Calculated properties

According to PBE+D3(BJ), TiPd2Te4Se2 (P3m1) has a unit cell volume of 206.9 Å³ and a number of atoms in the cell of 9.

At the rVV10 level, Ta4ReS10 (Cm) shows a unit-cell volume (Z = 2) of 585.4 Å³.

According to optB88-vdW, Ca2Al3 (Fdd2) has a unit cell volume (Z = 8) of 979.0 Å³ and a volume per atom of 24.47 Å³.

According to DFT (LDA), CaTaNO2 (P4mm) has a volume of the conventional unit cell of 63.11 Å³ and a number of formula units Z of 1.

According to RPBE, europium diselenide (I4/mcm) has a unit-cell volume (Z = 4) of 329.9 Å³.

At the DFT-r2SCAN level, CaLa4Ir2 (Ima2) shows a cell volume V (28 atoms) of 924.8 Å³.

At the SevenNet-0+D3(BJ) (machine-learned potential) level, H12CuGeN2O6 (P-1) (remark: doubtful: it relaxed to a cell whose proportions differ from the given one's by over 8%) shows a cell volume of 154.5 Å³, a number of formula units Z of 1 and a volume per atom of 7.021 Å³.

At the AM05 level, nickel digermanide (Fm-3m) shows a unit cell volume of 182.7 Å³, a number of formula units Z of 4 and a volume per atom of 15.22 Å³.